First-principles data

With HSE06 hybrid DFT, we obtain for Al2In2AsBi3 in Pmm2 a ΔE_mix vs. Pmm2 Al4AsBi3 and Pmm2 In4AsBi3 of 7.269 meV per atom.